With r²SCAN, we obtain for TiFe2Ir [F-43m] an interband ε2 at 3 eV of 20 and an interband ε2 at 5 eV of 8.7.
Calculations on CuGaSi₂As₄ [I-4] with HSE yield an atomic volume of 21.2 Å³ per atom.